Calculated properties

thallium chromium fluoride (Tl2CrF6) (#164) was studied in r2SCAN, where its density equals 6.75 g/cm³ and its cohesive energy equals 3.93 eV/atom.
ScCo2Be3 intermetallic (#191) was studied in r2SCAN, where its density equals 4.75 g/cm³, its energy above competing phases equals 40 meV/atom, its cohesive energy equals 4.36 eV/atom and its states at Fermi level equals 0.59 per eV per atom.
copper manganese selenide (CuMnSe2) (#33) was studied in r2SCAN, where its density equals 5.16 g/cm³, its energy above competing phases equals 39 meV/atom, its cohesive energy equals 3.58 eV/atom and its states at Fermi level equals 0.39 per eV per atom.
Within PBEsol, W (Im-3m) (-3% biaxial strain in the (001) plane) is found to have a density of 20.19 g/cm³, a mean distance to the nearest neighbour of 2.700 Å, a shortest distance from W to its first shell of neighbours of 2.700 Å, a longest distance from W to its first shell of neighbours of 2.700 Å and a strain normal to the (001) plane of 2.515 %. Measurements on unstrained W (Im-3m) find a density of 19.3 g/cm³ (bulk).
Within r2SCAN+rVV10, InSeCl (#164) is found to have a density of 4.82 g/cm³ and a cohesive energy of 3.22 eV/atom. When InSeCl (CdCl2 type, R-3m) is measured, the density is 4.52 g/cm³ (experimental density, not X-ray).
Within r2SCAN, BeLiBN2 (#66) is found to have a density of 1.86 g/cm³, an energy above competing phases of 78 meV/atom and a cohesive energy of 5.31 eV/atom.
Within r2SCAN, Fr2PoI4Br2 (#139) is found to have a density of 5.29 g/cm³ and an energy above competing phases of 7 meV/atom.
Within r2SCAN+rVV10, PbMgC2O6 (#148) is found to have a density of 5.09 g/cm³, an energy above competing phases of 1 meV/atom and a cohesive energy of 5.64 eV/atom.
HfSiCl (P4/nmm) was studied in r2SCAN+rVV10, where its density equals 7.19 g/cm³, its cohesive energy equals 5.27 eV/atom and its states at Fermi level equals 0.355 per eV per atom.
strontium chromium ruthenium oxide (Sr2CrRuO6) (#148) was studied in PBE+U, where its density equals 5.83 g/cm³.
cadmium iron sulfide (CdFe2S4) (#50) was studied in r2SCAN, where its density equals 3.37 g/cm³, its energy above competing phases equals 82 meV/atom and its cohesive energy equals 3.71 eV/atom.
KCuTiI6 (R3) was studied in r2SCAN+rVV10, where its density equals 4.39 g/cm³, its energy above competing phases equals 64 meV/atom and its cohesive energy equals 2.88 eV/atom.
Rb2SbCl6 (#225) was studied in r2SCAN+rVV10, where its density equals 3.31 g/cm³, its energy above competing phases equals -10 meV/atom, its cohesive energy equals 3.02 eV/atom and its states at Fermi level equals 0.39 per eV per atom.
Within r2SCAN, Cu2BeGeS4 (I-42m) is found to have a density of 4.08 g/cm³, an energy above competing phases of 26 meV/atom and a cohesive energy of 4.00 eV/atom.
Within PBE, ScMn3FeIr5 intermetallic (#109) is found to have a density of 14.44 g/cm³, an energy above competing phases of 89 meV/atom, a cohesive energy of 6.07 eV/atom and a states at Fermi level of 0.69 per eV per atom.
Within r2SCAN, GdCu4Al8 intermetallic (#139) is found to have a density of 5.34 g/cm³, an energy above competing phases of -11 meV/atom, a cohesive energy of 4.06 eV/atom and a states at Fermi level of 0.25 per eV per atom.
Within r2SCAN, perovskite RhEuO3 is found to have a density of 8.48 g/cm³, an energy above competing phases of -55 meV/atom and a cohesive energy of 5.33 eV/atom.
KIF4 (#221) was studied in PBE, where its density equals 2.47 g/cm³, its energy above competing phases equals 24 meV/atom and its cohesive energy equals 3.06 eV/atom.
sodium europium oxide (Na2EuO3) (#65) was studied in r2SCAN, where its density equals 4.68 g/cm³, its energy above competing phases equals 35 meV/atom, its cohesive energy equals 4.22 eV/atom and its states at Fermi level equals 0.35 per eV per atom.
Zn2GeS4 (I-4) was studied in PBE, where its density equals 3.69 g/cm³, its energy above competing phases equals 28 meV/atom and its cohesive energy equals 3.18 eV/atom.
Within r2SCAN, calcium rhodium boride (Ca2Rh3B) (#166) is found to have a density of 7.09 g/cm³, a cohesive energy of 4.78 eV/atom and a states at Fermi level of 0.341 per eV per atom.
Within r2SCAN, lead oxide (Pb2O3) (#54) is found to have a density of 9.45 g/cm³, an energy above competing phases of 73 meV/atom and a cohesive energy of 3.86 eV/atom. Experiment gives Pb2O3 (monoclinic, P21/c) a density of 10.05 g/cm³.
Within r2SCAN, praseodymium palladium silicide (PrPd2Si2) (#139) is found to have a density of 7.61 g/cm³, an energy above competing phases of -65 meV/atom and a states at Fermi level of 0.43 per eV per atom.
InO2H (#31) was studied in optB86b-vdW, where its density equals 6.04 g/cm³ and its energy above competing phases equals -10 meV/atom. As measured, InO2H (Pmn21) has a density of 6.25 g/cm³ (X-ray density).
Within r2SCAN+rVV10, Ta3BN (#62) (treated as non-magnetic) is found to have a density of 15.17 g/cm³, a cohesive energy of 8.20 eV/atom and a states at Fermi level of 0.355 per eV per atom.
Within r2SCAN+U, manganese chromium fluoride (MnCrF3) (#221) is found to have a density of 3.85 g/cm³, an energy above competing phases of 473 meV/atom and a states at Fermi level of 0.11 per eV per atom.
Within r2SCAN, Y2RuSn intermetallic (#225) is found to have a density of 7.10 g/cm³, a cohesive energy of 4.92 eV/atom and a states at Fermi level of 0.361 per eV per atom.
Within r2SCAN, rubidium silver mercury telluride (RbAgHgTe2) (#119) is found to have a density of 6.58 g/cm³, an energy above competing phases of 28 meV/atom and a cohesive energy of 2.25 eV/atom.
Within r2SCAN, Rb3Ga4Al5 intermetallic (#119) is found to have a density of 3.55 g/cm³ and a cohesive energy of 2.72 eV/atom.
SrB3PO8 (#143) (treated as non-magnetic) was studied in r2SCAN, where its density equals 3.37 g/cm³ and its cohesive energy equals 6.26 eV/atom.
tungsten cobalt silicide (W2Co3Si) (#194) was studied in r2SCAN, where its density equals 13.41 g/cm³, its cohesive energy equals 5.97 eV/atom and its states at Fermi level equals 0.89 per eV per atom.
Within r2SCAN, BaPtAl2 intermetallic (#63) is found to have a density of 6.55 g/cm³, an energy above competing phases of -47 meV/atom, a cohesive energy of 4.58 eV/atom and a states at Fermi level of 0.54 per eV per atom.